CaFe2O4-type BaEr₂O₄ by r²SCAN (remark: 4f levels left out) → first-order pressure coefficient of the electronic gap 3.3 meV/GPa, calculated hydrostatic deformation potential of the gap (dE_g/dlnV) -0.44 eV, calculated direct band gap deformation potential ∂Eg,dir/∂ln V -0.44 eV, bulk modulus 132 GPa
Na₂Ca₃Cl₈ (C2/m) by r²SCAN+rVV10 → first-order pressure coefficient of the electronic gap 189 meV/GPa, calculated hydrostatic deformation potential of the gap (dE_g/dlnV) -2.32 eV, calculated direct band gap deformation potential ∂Eg,dir/∂ln V -1.96 eV, bulk modulus 12.3 GPa